Q: What does r2SCAN meta-GGA give for Ba$_3$W$_2$O$_9$ [R-3c, no. 167]?
A: The pressure shift rate of the highest-frequency vibrational mode is 3.3 cm-1/GPa, the mode gamma of the highest-energy phonon is 0.29, the smallest Gruneisen parameter of phonon modes at 50 cm-1 and above is -0.04 and the incompressibility is 76 GPa.

Q: What does r2SCAN+U give for YCo3O6 [C2/m]?
A: The pressure shift rate of the highest-frequency vibrational mode is 5.7 cm-1/GPa, the mode gamma of the highest-energy phonon is 1.44, the smallest Gruneisen parameter of phonon modes at 50 cm-1 and above is 0.17 and the incompressibility is 169 GPa.

Task: estimate the r2SCAN+rVV10 result for CsGaS$_3$ [P2$_1$/c, no. 14].
Answer: pressure shift rate of the highest-frequency vibrational mode 2.9 cm-1/GPa, mode gamma of the highest-energy phonon 0.10, smallest Gruneisen parameter of phonon modes at 50 cm-1 and above 0.08 and incompressibility 16 GPa